Calculated properties

derived from G₀W₀@HSE06 predicts that tetragonal zinc diselenide (space group #113) has a widening of HSE06's gap by G0W0 of 0.59 eV.